DFT results

- Hg3UBr6 [Pnnm, no. 58]: r²SCAN+rVV10 average volume per atom 35.3 Å³/atom
- Au5InTe [P4/mmm, no. 123]: r2SCAN principal EFG component V_zz at the Te site 41.3 ×10²¹ V/m², η of the EFG at Te 0.00
- Cu2Fe3PdO8 [R-3m]: r²SCAN+U modulus of rigidity 59.0 GPa, Young's modulus (Y) 159 GPa, lateral contraction ratio ν 0.35, D_calc 5.80 g/cm^3, K 173 GPa, universal anisotropy index A^U 0.20
- MgAu2SnTe4 [I-4, no. 82]: HSE06 (remark: doubtful: the gap is so narrow that the bands may be inverted) electron effective mass 0.03 m_e
- Gd2MnNi2 [Immm, no. 71]: HSE06 (remark: doubtful: it relaxed to a cell whose proportions differ from the given one's by over 8%) magnetic moment per atom 2.07 μ_B/atom
- Ho2Te5O13 [P-1, no. 2]: r²SCAN+rVV10 shifted to the HSE06 gap refractive index extrapolated to infinite wavelength 2.08, high-frequency dielectric constant ε_∞ 4.34, real part of the complex refractive index at 589 nm 2.15, birefringence in the long-wavelength limit 0.062, Δn at 589 nm 0.070, V_d 25
- Ni8Sb2P [C2/m], on the lattice of Ni8As2P: PBEsol calculated E_gap 0.00 eV
- WPd12Sn3 [P4/mmm, no. 123]: r2SCAN mean W Bader volume 14.2 Å^3, mean Pd Bader volume 15.9 Å^3, mean Sn Bader volume 15.7 Å^3
- L12 TiPd3(3 1 1) surface, 7.0 Å slab: MVS work function 4.34 eV
- Ba2CrNbO6(10-10) surface [P6_3/mmc, no. 194], top layer half a layer of O, then Ba3Nb2O2: r²SCAN+U position of filled surface states above the valence band edge 1.26 eV, tensile surface stress τ averaged over in-plane directions 0.0 N/m
- MgTe (magnesium telluride) [Pmmn, no. 59]: HSE06 calculated E_gap 3.20 eV [experiment: MgTe (phase not stated): band gap 3.5 eV (approximate value)]
- Si2(CN2)N2 [Aea2, no. 41], Co_Si center: r²SCAN with HSE06 band edges (remark: further charges may be stable) spectral width of the emission at T = 300 K (h⁺ capture, initial q = -2) 0.61 eV
- PtS2 monolayer on a Zn(0001) electrode: r²SCAN+rVV10 with HSE06 band edges (remark: this method failed a lab check: a barrier's change between two contacts, against spectra) electron Schottky barrier 0.631 eV, hole Schottky barrier 2.019 eV
- Cs2BiPuO6 [Fm-3m, no. 225]: r2SCAN calculated E_gap 1.66 eV
- Ag2CdGeTe4 [I-4, no. 82]: strained cells' levels (r²SCAN, without spin-orbit coupling) hole deformation potential 2.7 eV
- La2Ir3AgGe4 [P-4m2]: r2SCAN product of resistivity and electron mean free path along the least favourable axis 63.1 ×10⁻¹⁶ Ω m²